Computed values

Na2PdAs2 [Cmcm] was studied in r²SCAN, where its net spin moment equals 0.00 Bohr magnetons per atom.

BaCo4GeO7 [F-43m] was studied in r2SCAN+U, where its net spin moment equals 0.00 Bohr magnetons per atom.

LaRh5Pd2Ga9 [I4mm] was studied in r²SCAN, where its net spin moment equals 0.00 Bohr magnetons per atom.

ScHf4N5 [C2/m] was studied in r²SCAN, where its net spin moment equals 0.00 Bohr magnetons per atom.

Within r2SCAN+rVV10, barium fluorosilicate (BaSiF6) [#148] is found to have a net spin moment of 0.00 Bohr magnetons per atom.

Within GGA-PBE, CaLi2Po2 [#164] is found to have a net spin moment of 0.00 Bohr magnetons per atom.

Within r²SCAN, MoNbTiB6 [#160] is found to have a net spin moment of 0.00 Bohr magnetons per atom.

Within GGA-PBE, silicon carbide (SiC) [#36] is found to have a net spin moment of 0.00 Bohr magnetons per atom.

Within r²SCAN, Ca3B3H12As [#215] is found to have a net spin moment of 0.00 Bohr magnetons per atom.

Within GGA-PBE, Ag2CaZrO4 [C2/m] is found to have a net spin moment of 0.00 Bohr magnetons per atom.

CrKSbO6 [#13] was studied in r²SCAN, where its net spin moment equals 0.00 Bohr magnetons per atom.

BiSnBa3Cs [#160] was studied in r²SCAN, where its net spin moment equals 0.00 Bohr magnetons per atom.

Within DFT-LDA, NbVO4 [#51] (under uniaxial strain of +1.5% in the [010] direction) is found to have a net spin moment of 0.27 Bohr magnetons per atom.

Within r²SCAN, CrFeAs2 [P21/m] is found to have a net spin moment of 0.00 Bohr magnetons per atom.

Within GGA-PBE, IrLaP [#109] is found to have a net spin moment of 0.00 Bohr magnetons per atom.

Within r²SCAN, nickel chromate (NiCrO4) [#65] (remark: the magnetic order is undecided) is found to have a net spin moment of 0.33 Bohr magnetons per atom.